NaCdZr₂F₁₁ (C2/m) by r2SCAN => field gradient Vzz (Zr) 8.54 ×10²¹ V/m², field gradient's asymmetry (Zr) 0.53, quadrupole coupling size (Zr) 36.4 MHz, highest NQR line (Zr) 10.4 MHz